Crystal, Space group, System, Functional, Remark, E_form at the VBM (q = +2) [eV], E_form at the VBM (q = +1) [eV], E_form at the VBM (q = 0) [eV]
As2 O8 Zn3, P2₁/c, "oxygen monovacancy (VO), site 4e at 0.28 0.64 0.47, in the growth that favours it most", r2SCAN with HSE06 band edges, further charges may be stable, -3.46, -0.71, 0.93
Zn8Se7S, F-43m, "S vacancy, in the growth that favours it most", r2SCAN with HSE06 band edges, -, -0.71, 1.19, 2.15